Simulation summary

Calculations on WFePd6 in P4/mmm with r2SCAN yield a formation energy from the elements of -0.1 eV per atom.
With r2SCAN, we obtain for FeRuPt in I4mm (remark: not the ground state; doubtful) a formation energy from the elements of 0.0 eV per atom.
With PBEsol, we obtain for LaAg2Zn in R-3m a formation energy from the elements of -0.2 eV per atom.
Calculations on GaLuO3 in R3m with PBEsol yield a formation energy from the elements of -2.4 eV per atom.